Computed values

MnP-type nickel monosilicide in Pnma, (011)-oriented surface, top layer Si, then Ni; r2SCAN; mean tensile surface stress (τ_11 + τ_22)/2: -0.4 N/m
Sr3Ag2Al7 in R-3m, (0001) surface, ending in half a plane of Al over Sr; r2SCAN; mean tensile surface stress (τ_11 + τ_22)/2: 1.7 N/m
ZnTe in F-43m, (110) surface, ending in ZnTe over ZnTe; r2SCAN+rVV10; mean tensile surface stress (τ_11 + τ_22)/2: 0.3 N/m
PrAsSe in P4/nmm, (100)-oriented surface, top layer PrAsSe, then PrAsSe; r2SCAN; mean tensile surface stress (τ_11 + τ_22)/2: 1.0 N/m
Li3HoSb2 in P-3m1, (01-11)-oriented surface, top layer half a layer of Li, then Li and Sb; r2SCAN; mean tensile surface stress (τ_11 + τ_22)/2: 0.5 N/m
Cr3S4-type FeTi2S4, (001)-oriented surface, top layer S, then Ti; r2SCAN; mean tensile surface stress (τ_11 + τ_22)/2: 0.9 N/m
FeCo3Ga2 in P-3m1, (10-11)-oriented surface, top layer 0.5 Co (out of 3 Co), then half a layer of Ga, 2.5 Co (out of 3 Co) and Fe2Ga; r2SCAN; mean tensile surface stress (τ_11 + τ_22)/2: 2.1 N/m
SrSc4O6 in Cmcm, (100) surface, ending in SrSc4O6 over SrSc4O6; r2SCAN; mean tensile surface stress (τ_11 + τ_22)/2: 0.6 N/m
Ti2Ag in I4/mmm, (101)-oriented surface, top layer half a layer of Ag, then Ti; r2SCAN; mean tensile surface stress (τ_11 + τ_22)/2: 2.0 N/m
Ag2GeTeS2 in Imm2, (100)-oriented surface, top layer Ag2GeTeS2, then Ag2GeTeS2; r2SCAN+rVV10; mean tensile surface stress (τ_11 + τ_22)/2: 0.4 N/m
Gd2Re3B6 in C2/c, (110)-oriented surface, top layer GdB, then ReB; r2SCAN; mean tensile surface stress (τ_11 + τ_22)/2: 2.2 N/m
AgCuZrTe3 in C2/m, (40-1) surface, ending in Te over Cu and Te; r2SCAN+rVV10; mean tensile surface stress (τ_11 + τ_22)/2: 0.2 N/m
Ba2CoSi2O7 in P-421m, (001)-oriented surface, top layer 2 Ba, then 2 O; r2SCAN+U; mean tensile surface stress (τ_11 + τ_22)/2: -0.5 N/m
Ti2B3 in Cmcm, (110) surface, ending in Ti over Ti and B; r2SCAN; mean tensile surface stress (τ_11 + τ_22)/2: 1.6 N/m
BaSi2-type strontium digermanide, (100)-oriented surface, top layer Sr, then Ge; r2SCAN; mean tensile surface stress (τ_11 + τ_22)/2: 0.7 N/m
ordered Ba1.5Ca0.5Si in Ibam, (010)-oriented surface, top layer Ba, then Si; r2SCAN; mean tensile surface stress (τ_11 + τ_22)/2: 0.7 N/m
A15-type V3Ge, (100)-oriented surface, top layer half a layer of V, then V2Ge; r2SCAN; mean tensile surface stress (τ_11 + τ_22)/2: 2.9 N/m
Zr5Ga in Cmmm, (010)-oriented surface, top layer 2 Zr, then ZrGa; r2SCAN; mean tensile surface stress (τ_11 + τ_22)/2: 2.5 N/m
Co3Ni8 in C2/m, (31-2) surface, ending in Co3Ni8 over Co3Ni8; r2SCAN; mean tensile surface stress (τ_11 + τ_22)/2: 2.2 N/m
HfCuGe2 in P4/nmm, (001) surface, ending in half a plane of Ge over Hf; r2SCAN; mean tensile surface stress (τ_11 + τ_22)/2: 0.3 N/m
BiSiTe3 in R-3, (01-15) surface, ending in Te over Te, Bi, Si and Te; r2SCAN+rVV10; mean tensile surface stress (τ_11 + τ_22)/2: 0.2 N/m
SrPdPt in Imma, (011)-oriented surface, top layer half a layer of Pd, then Sr; r2SCAN; mean tensile surface stress (τ_11 + τ_22)/2: 2.6 N/m
SrLaCu2Si2 in P-3m1, (01-12)-oriented surface, top layer Cu, then Si; r2SCAN; mean tensile surface stress (τ_11 + τ_22)/2: 0.4 N/m
SrGa2As2 in P2/m, (210)-oriented surface, top layer Ga, then 2 Ga; r2SCAN; mean tensile surface stress (τ_11 + τ_22)/2: 0.3 N/m